{"formula": "HfRuIrAl", "sg": "F-43m", "xc": "DFT-PBEsol", "unit-cell volume (Z = 4) [Å³]": 240.3, "volume per atom [Å³]": 15.02}
{"formula": "GeSi7C2", "sg": "Cm", "xc": "PET-OMat-S (machine-learned potential)", "unit-cell volume (20 atoms) [Å³]": 325.1, "volume per atom [Å³]": 16.26}